Calculated properties

Cu5PO4Te in P4/nmm; HSE06; cell volume 298.4 Å³; number of formula units Z 2; volume per atom 13.57 Å³
BiBaO2Cl in I4mm; WC; cell volume 209.3 Å³; number of formula units Z 2; volume per atom 20.93 Å³
lithium gallate in I-42d; SevenNet-0 (machine-learned potential); cell volume (Z = 4) 179.9 Å³
CdSiS2 in P-6m2; rev-vdW-DF2; cell volume 176.4 Å³; number of atoms in the cell 8; volume per atom 22.05 Å³
Fe2MoV in P4/mmm; r2SCAN; cell volume 52.88 Å³; number of formula units Z 1
La2K2S3 in R-3m; r2SCAN+rVV10; cell volume (hexagonal axes) 685.4 Å³; number of formula units Z 3; volume per atom 32.64 Å³
MnFe5B3 in P-1; r2SCAN; cell volume (Z = 2) 167.2 Å³; volume per atom 9.290 Å³
Cs3AuGe4 in Pmmn; PET-OMat-S+D3(BJ) (machine-learned potential); cell volume 570.2 Å³; number of atoms in the cell 16; volume per atom 35.64 Å³
Cu2RuWO6 in Pc; r2SCAN; cell volume (Z = 2) 224.0 Å³
cobalt monoboride in Pnma; PET-MAD-S 1.6 (machine-learned potential); cell volume (Z = 4) 60.24 Å³
TaScMg2O6 in R3; r2SCAN; cell volume (hexagonal axes, 30 atoms) 329.1 Å³; volume per atom 10.97 Å³
Ta3MgB8 in P6/mmm; r2SCAN; cell volume (12 atoms) 111.1 Å³
MgHgSn2As4 in I-4; r2SCAN50; cell volume 428.7 Å³; number of formula units Z 2
brucite MgH2O2 in P-3m1; PBE+D3; cell volume (5 atoms) 39.31 Å³
CuTa2 in P2_1/m; r2SCAN; cell volume 95.63 Å³; number of formula units Z 2
Ag3AsSe3 in R3c; r2SCAN+rVV10; cell volume (hexagonal axes, Z = 6) 963.5 Å³